Simulation summary

KLiZnS2 [I-4m2] by DFT (r2SCAN) (remark: without LO-TO splitting) → top zone-centre optical mode 431 1/cm
Co2SeI2 [#119] by r2SCAN+rVV10 → largest local moment 2.30 μ_B, net magnetization 0.00 T, energy by which FM order is favored over the best competing order -135 meV per magnetic atom
Li2MoO3 [C2/m] by r2SCAN+U → largest local moment 1.04 μ_B, net magnetization 0.00 T, energy by which FM order is favored over the best competing order -35 meV per magnetic atom
Rb [Im-3m] by DFT-PBE → density of states within about 0.2 eV of the Fermi energy 0.892 states/eV per atom, mean Fermi speed 7.301 10⁵ m/s
Co5Fe4S8 [#216] by DFT-PBE → V/N 14.1 A^3/atom
Th4O4Se3S [#107] by DFT-PBEsol → ΔH_f -3.01 eV per atom
Ti2CGe MAX phase [#194], +0.75% uniaxial strain along [0001] by DFT-PBEsol → V/N 13.0 A^3/atom
Co2AlSi2 [#164] by DFT (r2SCAN) → calculated band gap 0.00 eV
RbMn2ScTe4 [#42] by r2SCAN+rVV10 → ΔH_f -0.84 eV per atom
Co2P [Pnma] by DFT-PBE → density ρ 7.76 g/cc, ΔE vs. competing phases 56 meV per atom, atomization energy per atom 5.03 eV per atom, D(E_F) 1.07 per eV per atom [measured: density 7.55 g/cm³ (theoretical density)]
Ga2AlBN4 [#111] by DFT-PBEsol → bulk modulus B_0 227 GPa
Na2AlH5 [#15] by DFT (r2SCAN) → calculated band gap 3.41 eV